Simulation summary

DFT (PBEsol) gives Nb5Ta2 (R-3m) a cell volume (hexagonal axes, 21 atoms) of 368.7 Å³.

DFT (r2SCAN) predicts that TaNb2Sn (P-4m2) has a unit cell volume (16 atoms) of 297.8 Å³ and a volume per atom of 18.61 Å³.

DFT (r2SCAN) gives BiCrO3 (R3c) a cell volume V (hexagonal axes, 30 atoms) of 357.3 Å³.

hybrid DFT (HSE06) gives Ti2PtCuAl2 (P-6m2) a unit cell volume of 89.78 Å³ and a number of atoms in the cell of 6.